According to r2SCAN shifted to the HSE06 gap, HfLa2Se5 (space group Pnma) has a refractive index for 589 nm light polarised parallel to the a-axis of 3.34, a b-axis refractive index at 589 nm of 3.62 and a refractive index n_c at 589 nm of 3.37.